Computed values

Formula	Symmetry	Theory	Result
wurtzite CdS	P63mc	DFT-r2SCAN	unit-cell volume 101.9 Å³; number of atoms in the cell 4; volume per atom 25.47 Å³
rosiaite-type lead metaantimonate	-	DFT-HSE06	cell volume V 133.0 Å³; number of atoms in the cell 9
rhombohedral Li2HfWO6	R3, no. 146	PET-OMat-S (machine-learned potential)	unit-cell volume (hexagonal axes, 30 atoms) 329.5 Å³
triclinic Cs4SnSeCl4	P-1, no. 2	r2SCAN+rVV10	unit-cell volume (Z = 2) 679.4 Å³